When SrFeRhO6 in P312 is calculated with r²SCAN, the slowest magnon speed is 5.5 km/s.